CaLu₂O₄ in P2/m | HSE06 | unit cell volume 105.7 Å³ | number of atoms in the cell 7 | volume per atom 15.10 Å³